We ran r2SCAN+SOC on BaLaTeS (space group C2/m, monoclinic) and found that its volume of the conventional unit cell is 531.1 Å³, its number of formula units Z is 4 and its volume per atom is 33.20 Å³.
We ran DFT (r2SCAN) on Ir3Te4Se2 (space group P-1, triclinic) and found that its volume of the unit cell (Z = 1) is 215.3 Å³.
When Sc4Co (space group I4/m, tetragonal) is calculated with DFT (r2SCAN), the volume of the conventional unit cell is 212.4 Å³ and the number of atoms in the cell is 10.
When Au5Cu3 (space group P4/mmm, tetragonal) is calculated with GAM (remark: doubtful: it relaxed to a cell whose proportions differ from the given one's by over 8%), the unit cell volume is 132.1 Å³ and the number of formula units Z is 1.
When SrYSi3 (space group Cmcm) is calculated with DFT (r2SCAN), the unit cell volume (Z = 4) is 442.0 Å³.
When tellurium dioxide (space group P21, monoclinic) is calculated with DFT (r2SCAN), the unit cell volume is 190.7 Å³ and the number of atoms in the cell is 12.
When Tl2LiAgBr2Cl2 (space group Pmm2, orthorhombic) is calculated with vdW-DF-C09, the unit cell volume (8 atoms) is 217.4 Å³ and the volume per atom is 27.18 Å³.
When SiWO5 (space group I4mm) is calculated with DFT (LDA), the unit cell volume (Z = 2) is 201.8 Å³.
When YBiMo2N6 (space group C2/c, monoclinic) is calculated with DFT (PBEsol), the unit cell volume (40 atoms) is 603.7 Å³.
When inverse spinel copper(II) gallate (space group Imma, orthorhombic) is calculated with r2SCAN+U, the conventional cell volume (Z = 4) is 285.6 Å³ and the volume per atom is 10.20 Å³.
When LaRhSi3 (space group I4mm, tetragonal) is calculated with DFT (PBE), the unit cell volume (10 atoms) is 182.4 Å³ and the volume per atom is 18.24 Å³.
We ran rev-vdW-DF2 on Li3Tl (space group Fm-3m, cubic) and found that its unit cell volume is 298.1 Å³ and its number of formula units Z is 4.